DFT-r2SCAN gives Nb5S2 (No. 15) an elastic stiffness C46 of 7.3 GPa.
DFT-HSE06 gives the (11-1) surface of Ag2SiTe3 (No. 9) (Te termination above Te and Si, from the bulk band edges) a surface electron affinity of 4.1 eV.
DFT-r2SCAN predicts that Au2MnPd6 (No. 12) has a calculated E_gap of 0.0 eV.
DFT (LDA) predicts that the (110) surface of Nb8Rh (No. 139) (film thickness 13.7 Å) has a calculated E_gap of 0.0 eV.